Computed values

r2SCAN run on Li2BeCl4 (space group R-3) finished: calculated band gap = 6.67 eV